Simulation summary

compound, symmetry, case, theory, result, experiment
hexagonal cadmium chloride hydroxide (Cd(OH)Cl), "P6₃mc, #186", -, "r2SCAN+rVV10, harmonic", ratio of the lowest phonon gap's upper edge to its lower (1 if there is no gap) by r2SCAN 1.25; zero-point energy by r2SCAN 108.1 meV per atom; vibrational entropy at 298 K by r2SCAN 101.6 J/(mol K), standard entropy 21 cal/(mol K) (298 K)
B1 hafnium mononitride (HfN), -, -, "r2SCAN+rVV10, harmonic", ratio of the lowest phonon gap's upper edge to its lower (1 if there is no gap) by r2SCAN 2.73; zero-point energy by r2SCAN 59.2 meV per atom; vibrational entropy at 298 K by r2SCAN 45.8 J/(mol K), "standard entropy 45.2 J/(mol K) (cubic, 298 K)"
monoclinic AlCd₂CuS₄, "Cm, #8", -, "r2SCAN, harmonic", ratio of the lowest phonon gap's upper edge to its lower (1 if there is no gap) by r2SCAN 1.2; zero-point energy by r2SCAN 38.5 meV per atom; vibrational entropy at 298 K by r2SCAN 260.8 J/(mol K), -
monoclinic AgSbTe, "C2/m, #12", -, "r2SCAN+rVV10, harmonic", ratio of the lowest phonon gap's upper edge to its lower (1 if there is no gap) by r2SCAN 1.08; zero-point energy by r2SCAN 17.3 meV per atom; vibrational entropy at 298 K by r2SCAN 148.8 J/(mol K), -
CaAl2Si2-type BaMg2As2, P-3m1, -, "r2SCAN, harmonic", ratio of the lowest phonon gap's upper edge to its lower (1 if there is no gap) by r2SCAN 1.13; zero-point energy by r2SCAN 30.8 meV per atom; vibrational entropy at 298 K by r2SCAN 170.5 J/(mol K), -
cubic AgBa₂Bi, "Fm3̄m, #225", element: Ag, "r2SCAN+rVV10, harmonic", ratio of the lowest phonon gap's upper edge to its lower (1 if there is no gap) by r2SCAN 1; zero-point energy by r2SCAN 11.8 meV per atom; vibrational entropy at 298 K by r2SCAN 225.2 J/(mol K); mean frequency of Ag's vibrations by r2SCAN 48 cm⁻¹; mean force constant of Ag by r2SCAN 15 N/m; root-mean-square displacement of Ag along one axis at 0 K by r2SCAN 0.0586 Å, -
Na2Sn3O7, Pnma, -, "r2SCAN, harmonic", ratio of the lowest phonon gap's upper edge to its lower (1 if there is no gap) by r2SCAN 1.03; zero-point energy by r2SCAN 62.4 meV per atom; vibrational entropy at 298 K by r2SCAN 253 J/(mol K), -
Heusler Pd2HfAl, Fm-3m, -, "r2SCAN, harmonic", ratio of the lowest phonon gap's upper edge to its lower (1 if there is no gap) by r2SCAN 1.54; zero-point energy by r2SCAN 24.9 meV per atom; vibrational entropy at 298 K by r2SCAN 162.8 J/(mol K), -
tetragonal Ga₃K, "I4̄m2, #119", element: K, "r2SCAN, harmonic", ratio of the lowest phonon gap's upper edge to its lower (1 if there is no gap) by r2SCAN 1.11; zero-point energy by r2SCAN 24.1 meV per atom; vibrational entropy at 298 K by r2SCAN 159.6 J/(mol K); mean frequency of K's vibrations by r2SCAN 98 cm⁻¹; mean force constant of K by r2SCAN 24 N/m, -
tetragonal Ag₂CdSnTe₄, "I4̄2m, #121", -, "r2SCAN+rVV10, harmonic", ratio of the lowest phonon gap's upper edge to its lower (1 if there is no gap) by r2SCAN 1.07; zero-point energy by r2SCAN 18.7 meV per atom; vibrational entropy at 298 K by r2SCAN 387.2 J/(mol K), -
trigonal Ag₂Pt, "P3̄m1, #164", -, "r2SCAN, harmonic", ratio of the lowest phonon gap's upper edge to its lower (1 if there is no gap) by r2SCAN 1; zero-point energy by r2SCAN 22.0 meV per atom; vibrational entropy at 298 K by r2SCAN 122.4 J/(mol K), -
InSn2Te3, P-3m1, -, "r2SCAN+rVV10, harmonic", ratio of the lowest phonon gap's upper edge to its lower (1 if there is no gap) by r2SCAN 1; zero-point energy by r2SCAN 14.9 meV per atom; vibrational entropy at 298 K by r2SCAN 298.8 J/(mol K), -
orthorhombic Ge₃Ir₂PtRb₂, "Cmcm, #63", -, "r2SCAN, harmonic", ratio of the lowest phonon gap's upper edge to its lower (1 if there is no gap) by r2SCAN 1.27; zero-point energy by r2SCAN 25.6 meV per atom; vibrational entropy at 298 K by r2SCAN 316.8 J/(mol K), -
orthorhombic Cs₂Pd₃S₄, "Fmmm, #69", -, "r2SCAN, harmonic", ratio of the lowest phonon gap's upper edge to its lower (1 if there is no gap) by r2SCAN 1.23; zero-point energy by r2SCAN 32.1 meV per atom; vibrational entropy at 298 K by r2SCAN 332.1 J/(mol K), -
beta-mercuric sulfide (HgS), -, -, "r2SCAN+rVV10, harmonic", ratio of the lowest phonon gap's upper edge to its lower (1 if there is no gap) by r2SCAN 1.67; zero-point energy by r2SCAN 27.3 meV per atom; vibrational entropy at 298 K by r2SCAN 90.6 J/(mol K), standard entropy 19.9 cal/(mol K) (metacinnabar)
monoclinic samarium disulfide (SmS2), "C2/m, #12", -, "r2SCAN, harmonic", ratio of the lowest phonon gap's upper edge to its lower (1 if there is no gap) by r2SCAN 1.04; zero-point energy by r2SCAN 36.7 meV per atom; vibrational entropy at 298 K by r2SCAN 92.7 J/(mol K), -